Calculated properties

When orthorhombic vanadium niobium tantalum carbide VNb2TaC4 (space group Pmmm) is calculated with r²SCAN, the heat of formation is -0.64 eV per atom.

We ran r²SCAN+rVV10 on Na3Mn2CrTe6 (space group C2/m) and found that its heat of formation is -0.72 eV per atom.

When tetragonal strontium copper selenide SrCu2Se4 (space group I41/a) is calculated with PBEsol (remark: doubtful: it includes the strain energy of another functional's geometry), the heat of formation is -0.51 eV per atom.

We ran r²SCAN on monoclinic CuAg2CaBa2F14 (space group C2/c) and found that its heat of formation is -2.67 eV per atom.